{"formula": "La3BiThO4Te", "sg": "P4/nmm", "case": "temperature: 300", "xc": "Boltzmann equation in the hybrid HSE06", "mean phonon thermal conductivity at 300 K from Boltzmann transport with the HSE06 hybrid functional [W m-1 K-1]": 5.55, "HSE06-BTE phonon thermal conductivity at 300 K, minimised over all directions [W m-1 K-1]": 1.88, "κ_L anisotropy (max/min) at 300 K from the HSE06 phonon BTE": 3.93, "mean relative phonon linewidth at 300 K (BTE, HSE06) [%]": 1.78, "κ_C/(κ_P + κ_C) at 300 K (phonon BTE, HSE06) [%]": 3.69}